Ag2S3SeY2 (Cm, no. 8); r2SCAN (remark: signs depend on the cell's orientation); piezoelectric strain constant d11 1.5 pC/N; piezoelectric strain constant d12 -0.5 pC/N; piezoelectric strain constant d13 -0.9 pC/N; piezoelectric strain constant d15 -1.5 pC/N; piezoelectric strain constant d24 4.5 pC/N; piezoelectric strain constant d26 -3.5 pC/N
Zr3Ni4Bi2Sb2 (zirconium nickel bismuth antimonide) (I-42m, no. 121); r2SCAN (remark: signs depend on the cell's orientation); piezoelectric strain constant d14 -1.6 pC/N; piezoelectric strain constant d36 -0.9 pC/N